Calculated properties

crystal; symmetry; functional; remark; result
BiScTe3; R3m, No. 160; vdW-DF-cx; -; "conventional cell volume (hexagonal axes) 468.9 Å³; number of atoms in the cell 15; volume per atom 31.26 Å³"
La2TiCoO6; Fm-3m, No. 225; DFT (PBEsol); doubtful; "volume of the conventional unit cell 455.5 Å³; number of atoms in the cell 40"
GdNpSe4; Imm2, No. 44; r²SCAN+rVV10; -; unit-cell volume (Z = 2) 299.2 Å³
Sc4Pt3; P4/mmm, No. 123; r2SCAN meta-GGA; -; unit-cell volume (7 atoms) 137.9 Å³
SnSi6C3Ge4; R3m, No. 160; GFN1-xTB (tight binding); -; "unit cell volume (hexagonal axes, 42 atoms) 757.8 Å³; volume per atom 18.04 Å³"
In2CuO4; I4/mmm; PET-OMat-S (machine-learned potential); -; "volume of the unit cell 167.1 Å³; number of atoms in the cell 14"
K3Cr2P3S12; P21/c, No. 14; BEEF-vdW; it relaxed far from the starting structure; volume of the unit cell (Z = 4) 2262 Å³
metavariscite (AlPO4·2H2O); -; r2SCAN meta-GGA; -; "unit-cell volume 415.7 Å³; number of atoms in the cell 48"
In2Al3As4Sb; Cm, No. 8; PET-OMAD-S (machine-learned potential); -; "volume of the conventional unit cell 521.2 Å³; number of atoms in the cell 20"
ErPS4; I41/acd, No. 142; r2SCAN meta-GGA; -; "unit cell volume 2158 Å³; number of atoms in the cell 96"
Be4Zn4S7Se; P3m1, No. 156; PET-OMat-S+D3(BJ) (machine-learned potential); -; "unit cell volume 272.4 Å³; number of formula units Z 1"
Hf2ZrTaCo8; R3m, No. 160; r2SCAN meta-GGA; -; "conventional cell volume (hexagonal axes) 485.6 Å³; number of formula units Z 3; volume per atom 13.49 Å³"
CrRh2; P-62m, No. 189; r2SCAN meta-GGA; -; cell volume V (9 atoms) 116.8 Å³
BP; P63/mmc; DFT (PBE); -; "volume of the conventional unit cell 79.64 Å³; number of formula units Z 2; volume per atom 19.91 Å³"
MoCu2; P6/mmm, No. 191; HSE06 hybrid DFT; -; "volume of the conventional unit cell 38.72 Å³; number of formula units Z 1"
Bi2Sc2Se3Te3; Cm; PET-OMat-S+D3(BJ) (machine-learned potential); -; "cell volume 569.1 Å³; number of atoms in the cell 20; volume per atom 28.46 Å³"
TaNbPt6; Pmm2, No. 25; PET-OMat-S (machine-learned potential); -; "unit cell volume 127.3 Å³; number of atoms in the cell 8"
HfNbSi2; Pmmn; r2SCAN meta-GGA; -; volume of the unit cell (Z = 2) 128.7 Å³
(NH4)8IrO4(IO4)7; P-4, No. 81; HSE06+D3; -; "cell volume V 889.6 Å³; number of atoms in the cell 80"
K2CaOsO6; Fm-3m, No. 225; r²SCAN+U; -; "cell volume V (40 atoms) 571.2 Å³; volume per atom 14.28 Å³"
A15 trimolybdenum silicide; Pm-3n, No. 223; r2SCAN meta-GGA; -; "volume of the conventional unit cell 116.6 Å³; number of formula units Z 2; volume per atom 14.57 Å³"
YCu2Zn3; P6/mmm; r2SCAN meta-GGA; -; "unit cell volume 93.84 Å³; number of atoms in the cell 6"
CsKV2N4; F-43m, No. 216; DFT (PBEsol); -; "volume of the conventional unit cell (32 atoms) 559.9 Å³; volume per atom 17.50 Å³"
Ba2Lu2Be2O7; R-3m, No. 166; DFT (PBE); -; "cell volume V (hexagonal axes) 799.5 Å³; number of atoms in the cell 39"